DFT results

tetragonal ordered Cd0.8Hg0.2S (space group I-4); r2SCAN meta-GGA; unit cell volume (20 atoms) 510.3 Å³
A15 Mo3Al (space group Pm-3n); PBE+D3; unit cell volume (Z = 2) 118.8 Å³